DFT (r2SCAN) predicts that Ca3Au4Zn2In2 (P-3m1) has an E_form of -0.6 eV per atom.

Experiment gives Ti2O3 (R-3c) a bulk modulus of 207.6 GPa (adiabatic). vdW-DF2 predicts that corundum-type titanium sesquioxide (R-3c) has a K0 of 197 GPa.

DFT (r2SCAN) predicts that Hf6CdBi2 (P-62m) has a volumetric mass density of 13.05 g/cm3, a mean nearest-neighbour distance of 2.906 angstrom, an a-axis length of 7.751 angstrom, a lattice parameter c of 3.917 angstrom and a Cd-site bond length averaged over the 6 nearest neighbours of 2.750 angstrom.

DFT-PBEsol predicts that BaZrN2 (P4/nmm) (pressure: 4 GPa) (remark: doubtful) has a static k value of 32.